Computed values

At the DFT-r2SCAN level, Rb₂TeCl₄I₂ [I4/m] shows a conventional cell volume (Z = 2) of 653.5 Å³.

According to DFT-r2SCAN, TlMg₂TaO₆ [R3] has a conventional cell volume (hexagonal axes) of 346.5 Å³ and a number of formula units Z of 3.

At the SevenNet-0 (machine-learned potential) level, NaFe4BiO8 [R3m] (remark: not the ground state) shows a conventional cell volume (hexagonal axes) of 524.3 Å³, a number of atoms in the cell of 42 and a volume per atom of 12.48 Å³.

At the r²SCAN+U level, KMn3AlO8 [Cm] shows a conventional cell volume (26 atoms) of 269.6 Å³ and a volume per atom of 10.37 Å³.

At the DFT-r2SCAN level, tetragonal tungsten silicide [I4/mmm] shows a conventional cell volume of 80.52 Å³ and a number of atoms in the cell of 6.

At the DFT-PBEsol level, PbCdSe₂ [P4/mmm] shows a conventional cell volume (Z = 1) of 101.5 Å³ and a volume per atom of 25.37 Å³.

At the r²SCAN+rVV10 level, Rb₄SiTe₄ [P4₂/nmc] shows a conventional cell volume of 763.7 Å³ and a number of atoms in the cell of 18.

According to MACE-MPA-0 (machine-learned potential), Cs₃CuO [P6₃/mmc] has a conventional cell volume (10 atoms) of 395.4 Å³.

At the DFT-r2SCAN level, InAlBAs3 [Pmn21] shows a conventional cell volume (Z = 2) of 253.2 Å³ and a volume per atom of 21.10 Å³.

At the r²SCAN+rVV10 level, CaVSb3 [Pbcm] shows a conventional cell volume (Z = 4) of 503.6 Å³ and a volume per atom of 25.18 Å³.

At the DFT (LDA) level, CoV₂ [Fm3̄m] shows a conventional cell volume (Z = 4) of 159.7 Å³.

At the MACE-MPA-0 (machine-learned potential) level, PbMg2SeTe2 [Imm2] shows a conventional cell volume (12 atoms) of 438.1 Å³.